DFT results

Hf1 Mn2 O6 [P3̄1m] by LDA (VWN) (remark: not the ground state) => net magnetic moment 6.00 μB per formula unit
Be5 Ir3 [Cmmm] by DFT-PBE => net magnetic moment 0.00 μB per formula unit
Cs1 Li1 Mo1 P2 [I4̄m2] by DFT-r2SCAN => net magnetic moment 0.00 μB per formula unit
C1 Ta1 V1 [P3m1] by DFT-r2SCAN => net magnetic moment 0.00 μB per formula unit
Ni3Cd2Sn [Cm] by DFT-r2SCAN => net magnetic moment 0.00 μB per formula unit
Fe1 Mn1 Rh1 Si1 [F4̄3m] by DFT-r2SCAN (remark: other calculations of this phase find no net moment) => net magnetic moment 4.03 μB per formula unit
O2 V1 [I4₁/amd] by SCAN (remark: another spin order may be lower) => net magnetic moment 1.00 μB per formula unit
Cd5 Hg1 O6 [C2/m] by DFT-HSE06 => net magnetic moment 0.00 μB per formula unit
Ba2Be2SnO6 [R-3m] by DFT-HSE06 => net magnetic moment 0.00 μB per formula unit
Fe1 In1 Ir2 O7 [Imma] by DFT-HSE06 (remark: not the ground state; doubtful) => net magnetic moment 3.00 μB per formula unit
Zr2TaTc2C3 [I4/mmm] by DFT-r2SCAN => net magnetic moment 0.00 μB per formula unit
Cu4 S4 Zr1 [I4̄2m] by r2SCAN+rVV10 => net magnetic moment 0.00 μB per formula unit
O8 V7 [Cm] by r2SCAN+U (remark: the magnetic order is undecided) => net magnetic moment 0.00 μB per formula unit
Li2 Mn1 Na4 O4 [P4₂/nmc] by PBE+U (remark: another spin order may be lower) => net magnetic moment 5.00 μB per formula unit
Al6 Sr1 [P4/mmm] by DFT-r2SCAN => net magnetic moment 0.00 μB per formula unit
As2 Cs1 S7 V1 [C2] by TM (remark: another spin order may be lower) => net magnetic moment 2.00 μB per formula unit